{"compound": "Na2LiRhCl6", "space_group": "R3", "method": "DFT-PBEsol", "unit-cell volume (hexagonal axes) [Å³]": 706.9, "number of atoms in the cell": 30}
{"compound": "monoclinic CdGeAsSb", "space_group": "Cc", "method": "optB88-vdW", "unit cell volume [Å³]": 479.3, "number of atoms in the cell": 16, "volume per atom [Å³]": 29.96}
{"compound": "Sn3SeS2", "space_group": "Cmc21", "method": "DFT-r2SCAN", "unit-cell volume (24 atoms) [Å³]": 643.0, "volume per atom [Å³]": 26.79}
{"compound": "MoSiGe", "space_group": "P3212", "method": "DFT-r2SCAN", "volume of the conventional unit cell (9 atoms) [Å³]": 127.3}
{"compound": "orthorhombic CrNa2As", "space_group": "Cmcm", "method": "r2SCAN+rVV10", "cell volume [Å³]": 358.9, "number of atoms in the cell": 16}
{"compound": "monoclinic Si4GeC", "space_group": "Pm", "method": "GFN1-xTB (tight binding)", "cell volume V [Å³]": 214.3, "number of formula units Z": 2}
{"compound": "tetragonal NbZrPb2O6", "space_group": "P4/mmm", "method": "DFT-PBE", "conventional cell volume (10 atoms) [Å³]": 141.6}
{"compound": "cubic Ni7Be6Ge2", "space_group": "Fd-3m", "method": "DFT-PBE", "unit cell volume [Å³]": 1216, "number of atoms in the cell": 120}
{"compound": "gamma-H4NBr", "space_group": "P4/nmm", "method": "DFT (LDA)", "unit cell volume [Å³]": 120.0, "number of atoms in the cell": 12}
{"compound": "D022 niobium trialuminide", "space_group": "I4/mmm", "method": "PET-MAD-S 1.6 (machine-learned potential)", "unit-cell volume [Å³]": 126.1, "number of atoms in the cell": 8}
{"compound": "trigonal thallium aluminum molybdate", "space_group": "P-3m1", "method": "DFT-r2SCAN", "cell volume V (Z = 1) [Å³]": 197.5}
{"compound": "rhombohedral Ga2AuBa", "space_group": "R-3m", "method": "DFT-PBEsol", "unit cell volume (hexagonal axes) [Å³]": 298.6, "number of atoms in the cell": 12}